Computed values

Mg2VPd8 in C2/m, #12 | DFT (r2SCAN) | highest spin moment in any atom-centred sphere 1.76 μ_B
C8H16CuN8Pt in P-1, #2 | hybrid DFT (HSE06) | largest sphere-integrated Cu moment magnitude 0.70 μ_B
Tb3WO6(BO3) in P6_3, #173 | hybrid DFT (HSE06) (remark: 4f levels left out) | calculated direct gap E_g^dir 4.95 eV | calculated band gap with SOC 4.83 eV | calculated lowest direct energy gap with spin–orbit effects 4.88 eV
Ta4Nb3Fe in P4/mmm, #123 | DFT (r2SCAN) (remark: metallic, and in good metals electrons carry most of the heat) | Pugh ratio (K/G) 3.49 | P-wave velocity V_P 4.51 km s⁻¹ | shear wave velocity 2.05 km s⁻¹ | mean acoustic wave velocity 2.31 km s⁻¹ | Θ_D 267 K | minimum lattice contribution to the thermal conductivity 0.72 W/(m K)